First-principles data

Sr₂CdO₂ClBr (space group I4mm, No. 107), cell parameters taken from Sr₂ZnO₂ClBr | DFT (PBEsol) | low-frequency dielectric constant: 14.4
Y₄MnOSe₆ (space group P6₃mc, No. 186) | r²SCAN and PBEsol+U | low-frequency dielectric constant: 24.0
CoBr2 (space group P-3m1) | HSE06+D3 (remark: D3 may have made this false) | low-frequency dielectric constant: 6.2
LiSiON (space group Pca21) | DFT (r2SCAN) | low-frequency dielectric constant: 7.1
zincblende cadmium sulphide | DFT (r2SCAN) | low-frequency dielectric constant: 9.1; vs measured: CdS (P63mc): static permittivity 9.53 (compressional-mode transducer orientation)
zinc bromide (ZnBr₃) (space group C2, No. 5) | DFT (PBEsol) | low-frequency dielectric constant: 6.2
bismuth iron oxide (Bi₁₂FeO₂₀) (space group I222, No. 23) | r²SCAN+U and HSE06 | low-frequency dielectric constant: 49.6
spinel zinc thiochromite | PBEsol+U | low-frequency dielectric constant: 11.5
cubic thoria | DFT (r2SCAN) | low-frequency dielectric constant: 20.6; vs measured: static permittivity 18.6 (bulk material)
magnesium tin oxide (Mg₂Sn₃O₈) (space group P6₃mc, No. 186) | DFT (r2SCAN) | low-frequency dielectric constant: 9.0
double perovskite strontium aluminum niobate, +1% equibiaxial strain in (110), other strain components zero | DFT (r2SCAN) | low-frequency dielectric constant: 28.8; vs measured: unstrained Sr2AlNbO6 (Fm-3m): static permittivity 31 (ceramic, microwave frequency)
VSF₃ (space group P2₁/c, No. 14) | r²SCAN+U and HSE06 | low-frequency dielectric constant: 6.8
Ga₂Si₂O₇ (space group C2/m, No. 12) | r²SCAN+D3(BJ) | low-frequency dielectric constant: 11.6
AgBS₂ (space group C2/c, No. 15) | DFT (r2SCAN) | low-frequency dielectric constant: 8.7
intermetallic TaPtGa (space group F-43m, No. 216) | DFT (r2SCAN) | low-frequency dielectric constant: 23.8
bismuth aluminum fluoride (BiAlF₆) (space group R-3, No. 148) | DFT (r2SCAN) | low-frequency dielectric constant: 9.0